Calculated properties

crystal & symmetry & method & remark & result & measured \\
\hline
alpha-MnAs & P6$_{3}$/mmc & DFT-r2SCAN & - & largest atomic moment 3.73 μB; magnetisation 1.23 T; size of the spin polarisation at Fermi level 7 %; lead of parallel spins over the best other order 74.6 meV per magnetic atom & ordered moment = 3.5 μB (NiAs type, powder, for Mn, 130 K, magnetic form factor extrapolated to zero scattering vector, neutron diffraction), saturation magnetisation = 0.842 T (hexagonal) \\
K$_{8}$Fe$_{3}$S$_{8}$ & C2 & DFT-r2SCAN & - & largest atomic moment 3.50 μB & - \\
Mn$_{2}$FeO$_{6}$ & P2$_{1}$/c & r²SCAN+U & - & largest atomic moment 3.29 μB; magnetisation 0.00 T; lead of parallel spins over the best other order -29 meV per magnetic atom & - \\
Co$_{4}$OCl$_{6}$ & F$\bar{4}$3m & r²SCAN+U & - & largest atomic moment 2.49 μB; magnetisation 0.00 T; lead of parallel spins over the best other order -35.5 meV per magnetic atom & - \\
URh2B2C & I4/mmm & DFT-r2SCAN & the magnetic order is undecided & largest atomic moment 1.99 μB; magnetisation 0.00 T; size of the spin polarisation at Fermi level 0.0 %; lead of parallel spins over the best other order 0.0 meV per magnetic atom & - \\
chalcopyrite AgFeSe$_{2}$ & I$\bar{4}$2d & DFT-r2SCAN & - & largest atomic moment 3.45 μB; magnetisation 0.00 T; lead of parallel spins over the best other order -432 meV per magnetic atom & - \\
CaNi & Pm$\bar{3}$m & DFT-r2SCAN & - & largest atomic moment 0.52 μB; magnetisation 0.06 T; size of the spin polarisation at Fermi level 44 %; lead of parallel spins over the best other order 3.8 meV per magnetic atom & - \\
Cs$_{2}$Ag$_{2}$MnTe$_{4}$ & C222 & DFT-r2SCAN & - & largest atomic moment 3.93 μB; magnetisation 0.11 T; size of the spin polarisation at Fermi level 89 %; lead of parallel spins over the best other order 40 meV per magnetic atom & - \\
MgV(BO$_{3}$)$_{2}$ & R$\bar{3}$ & r²SCAN+U & - & largest atomic moment 0.84 μB; magnetisation 0.13 T; lead of parallel spins over the best other order 1 meV per magnetic atom & - \\
MnF$_{2}$ & Fd$\bar{3}$m & r²SCAN+U & - & largest atomic moment 4.08 μB; magnetisation 0.00 T; lead of parallel spins over the best other order -30 meV per magnetic atom & MnF2 (rutile, P42/mnm): ordered moment = 5 μB (for Mn) \\
Sr$_{2}$NbO$_{4}$ & Pbam & r²SCAN+rVV10 & the magnetic order is undecided & largest atomic moment 0.43 μB; magnetisation 0.11 T; lead of parallel spins over the best other order 0.0 meV per magnetic atom & - \\
Ca$_{2}$FeO$_{4}$ & P31m & r²SCAN+U & - & largest atomic moment 3.29 μB; magnetisation 0.00 T; lead of parallel spins over the best other order -6 meV per magnetic atom & - \\